crystal	space group	method	result
NiAl<sub>2</sub>	I4/mcm, no. 140	DFT-PBE	cell volume (Z = 4) 168.2 Å³; volume per atom 14.02 Å³
Tl<sub>2</sub>SiP<sub>2</sub>	Ibam, no. 72	DFT (r2SCAN)	unit cell volume 513.0 Å³; number of atoms in the cell 20
CoAl<sub>2</sub>	P-3m1, no. 164	PET-OMat-S (machine-learned potential)	cell volume (Z = 1) 40.95 Å³
KAg<sub>3</sub>Se<sub>2</sub>	C2/m, no. 12	PET-OMAD-S (machine-learned potential)	unit cell volume (Z = 4) 553.5 Å³
BaAu<sub>2</sub>SiS<sub>4</sub>	I222, no. 23	DFT (r2SCAN)	cell volume V 396.0 Å³; number of formula units Z 2
Ag3B5O9	P-6m2	DFT (r2SCAN)	cell volume V 240.0 Å³; number of formula units Z 1; volume per atom 14.12 Å³
Ca2PdZnP2	P-6m2	rVV10	unit cell volume 123.8 Å³; number of atoms in the cell 6; volume per atom 20.63 Å³
GaAl<sub>2</sub>N<sub>3</sub>	Cc, no. 9	r2SCAN+SOC	cell volume (24 atoms) 257.6 Å³
rubidium tetraperoxoniobate	I-42m, no. 121	DFT (r2SCAN)	cell volume V 401.3 Å³; number of atoms in the cell 24
NbInS<sub>2</sub>	P-6m2, no. 187	MACE-MPA-0 (machine-learned potential)	unit cell volume (4 atoms) 85.89 Å³; volume per atom 21.47 Å³
IrP<sub>3</sub>O<sub>9</sub>	P-1, no. 2	DFT (r2SCAN)	unit cell volume (Z = 2) 362.4 Å³
cadmium tetraphosphide	P2<sub>1</sub>/c, no. 14	DFT (r2SCAN)	cell volume V (10 atoms) 206.9 Å³; volume per atom 20.69 Å³